Zn4TeSe3 (space group R3m), mobile holes (h⁺) by r2SCAN+SOC (remark: The undoped crystal's own electrons and holes change the coefficient by 10 μV/K or more up to 10¹⁸ per cm³ at 900 K, and the second set's often at heavier doping and lower temperature too. Those values hang on the gap, and on giving electrons and holes the same relaxation time. r2SCAN usually makes a gap too narrow. HSE06 gives these bands a gap of 1.24 eV) -> S at carrier concentration 1e+18 cm⁻³ and T = 900 K 456 μV/K, S at carrier concentration 1e+19 cm⁻³ and T = 900 K 321 μV/K, S at carrier concentration 1e+20 cm⁻³ and T = 900 K 135 μV/K
NH4LiBeF4 (space group Pna21), mobile electrons by r2SCAN+SOC -> S at carrier concentration 1e+18 cm⁻³ and T = 900 K -581 μV/K, S at carrier concentration 1e+19 cm⁻³ and T = 900 K -384 μV/K, S at carrier concentration 1e+20 cm⁻³ and T = 900 K -196 μV/K
ZnMoN2 (space group P63mc), mobile holes (h⁺) by HSE06+SOC -> S at carrier concentration 1e+18 cm⁻³ and T = 900 K -50 μV/K, S at carrier concentration 1e+19 cm⁻³ and T = 900 K 248 μV/K, S at carrier concentration 1e+20 cm⁻³ and T = 900 K 181 μV/K
Sr5Si2N6 (space group C2/c), mobile holes (h⁺) by HSE06+SOC -> S at carrier concentration 1e+18 cm⁻³ and T = 900 K 707 μV/K, S at carrier concentration 1e+19 cm⁻³ and T = 900 K 508 μV/K, S at carrier concentration 1e+20 cm⁻³ and T = 900 K 312 μV/K, S at carrier concentration 1e+21 cm⁻³ and T = 900 K 130 μV/K
CH4CsN3 (space group Pnma), mobile holes (h⁺) by HSE06+SOC -> S at carrier concentration 1e+18 cm⁻³ and T = 900 K 768 μV/K, S at carrier concentration 1e+19 cm⁻³ and T = 900 K 570 μV/K, S at carrier concentration 1e+20 cm⁻³ and T = 900 K 371 μV/K, S at carrier concentration 1e+21 cm⁻³ and T = 900 K 176 μV/K
B-Nb2O5 (space group C2/c), electrons by r2SCAN+SOC -> S at carrier concentration 1e+18 cm⁻³ and T = 900 K -796 μV/K, S at carrier concentration 1e+19 cm⁻³ and T = 900 K -598 μV/K, S at carrier concentration 1e+20 cm⁻³ and T = 900 K -401 μV/K, S at carrier concentration 1e+21 cm⁻³ and T = 900 K -212 μV/K
K3SbS4 (space group Cmc21), mobile holes (h⁺) by HSE06+SOC -> S at carrier concentration 1e+18 cm⁻³ and T = 900 K 778 μV/K, S at carrier concentration 1e+19 cm⁻³ and T = 900 K 579 μV/K, S at carrier concentration 1e+20 cm⁻³ and T = 900 K 382 μV/K, S at carrier concentration 1e+21 cm⁻³ and T = 900 K 190 μV/K
In2GaAlTe4 (space group C2), mobile holes (h⁺) by HSE06+SOC -> S at carrier concentration 1e+18 cm⁻³ and T = 900 K -123 μV/K, S at carrier concentration 1e+19 cm⁻³ and T = 900 K 342 μV/K, S at carrier concentration 1e+20 cm⁻³ and T = 900 K 292 μV/K, S at carrier concentration 1e+21 cm⁻³ and T = 900 K 121 μV/K
CsNa2BO3 (space group Pmmn), mobile electrons by HSE06+SOC -> S at carrier concentration 1e+18 cm⁻³ and T = 900 K -529 μV/K, S at carrier concentration 1e+19 cm⁻³ and T = 900 K -332 μV/K, S at carrier concentration 1e+20 cm⁻³ and T = 900 K -151 μV/K
MgAl2Te4 (space group I-4), mobile electrons by HSE06+SOC -> S at carrier concentration 1e+18 cm⁻³ and T = 900 K -696 μV/K, S at carrier concentration 1e+19 cm⁻³ and T = 900 K -498 μV/K, S at carrier concentration 1e+20 cm⁻³ and T = 900 K -305 μV/K, S at carrier concentration 1e+21 cm⁻³ and T = 900 K -139 μV/K
CuNbO3 (space group P21/c), mobile holes (h⁺) by r2SCAN+SOC (remark: The undoped crystal's own electrons and holes change the coefficient by 10 μV/K or more up to 10¹⁸ per cm³ at 600 K and up to 10²⁰ at 900 K, and the second set's often at heavier doping and lower temperature too. Those values, of which some even have their sign reversed, hang on the gap, and on giving electrons and holes the same relaxation time. r2SCAN usually makes a gap too narrow. HSE06 gives these bands a gap of 1.80 eV) -> S at carrier concentration 1e+18 cm⁻³ and T = 900 K -409 μV/K, S at carrier concentration 1e+19 cm⁻³ and T = 900 K -127 μV/K, S at carrier concentration 1e+20 cm⁻³ and T = 900 K 412 μV/K, S at carrier concentration 1e+21 cm⁻³ and T = 900 K 242 μV/K
LuBiO3 (space group R3c), mobile electrons by r2SCAN+SOC -> S at carrier concentration 1e+18 cm⁻³ and T = 900 K -711 μV/K, S at carrier concentration 1e+19 cm⁻³ and T = 900 K -512 μV/K, S at carrier concentration 1e+20 cm⁻³ and T = 900 K -316 μV/K, S at carrier concentration 1e+21 cm⁻³ and T = 900 K -135 μV/K
Zr3Ni4Ge4 (space group Immm), mobile holes (h⁺) by HSE06+SOC -> S at carrier concentration 1e+18 cm⁻³ and T = 900 K 20 μV/K, S at carrier concentration 1e+19 cm⁻³ and T = 900 K 20 μV/K, S at carrier concentration 1e+20 cm⁻³ and T = 900 K 21 μV/K, S at carrier concentration 1e+21 cm⁻³ and T = 900 K 26 μV/K
NaTbS2 (space group R-3m), mobile electrons by r2SCAN+SOC -> S at carrier concentration 1e+18 cm⁻³ and T = 900 K -680 μV/K, S at carrier concentration 1e+19 cm⁻³ and T = 900 K -482 μV/K, S at carrier concentration 1e+20 cm⁻³ and T = 900 K -287 μV/K, S at carrier concentration 1e+21 cm⁻³ and T = 900 K -119 μV/K
Sc2Te3 (space group P21/m), holes by HSE06+SOC -> S at carrier concentration 1e+18 cm⁻³ and T = 900 K 143 μV/K, S at carrier concentration 1e+19 cm⁻³ and T = 900 K 306 μV/K, S at carrier concentration 1e+20 cm⁻³ and T = 900 K 176 μV/K
Ba3SrSi2 (space group Pmc21), mobile holes (h⁺) by r2SCAN+SOC (remark: The undoped crystal's own electrons and holes change the coefficient by 10 μV/K or more up to 10¹⁹ per cm³ at 600 K and up to 10²⁰ at 900 K, and the second set's often at heavier doping and lower temperature too. Those values, of which some even have their sign reversed, hang on the gap, and on giving electrons and holes the same relaxation time. r2SCAN usually makes a gap too narrow. HSE06 gives these bands a gap of 0.60 eV) -> S at carrier concentration 1e+18 cm⁻³ and T = 900 K -102 μV/K, S at carrier concentration 1e+20 cm⁻³ and T = 900 K 296 μV/K, S at carrier concentration 1e+21 cm⁻³ and T = 900 K 155 μV/K